* orthorhombic Co4Ni [Immm]: r2SCAN+rVV10 magnetic moment per formula unit 8.07 μB
* trigonal CLa16 [P3m1]: r2SCAN+rVV10 magnetic moment per formula unit 0.03 μB
* LiCu3Mn5O12 [P2/m]: r2SCAN+U magnetic moment per formula unit 15.00 μB
* monoclinic AgCr3O8 [C2/m]: r2SCAN+U magnetic moment per formula unit 0.00 μB